Simulation summary

type-A epitaxial CoSi2 on 3 × 10²⁰ cm⁻³ doped Si with 1/3 boron occupancy in plane 2 | VASP (PBE) | electron Schottky barrier 0.370 eV | depth at which the Fermi level lies in the slab's own bands 0.00 eV | log₁₀(p-type contact resistivity ρ_c) -8.95 Ω cm²
contact with 1 atomic layers of MgS sandwiched between Ca and InP(110) | Our DFT code (LDA) | electron Schottky barrier 0.125 eV | W_sep 1.35 J/m^2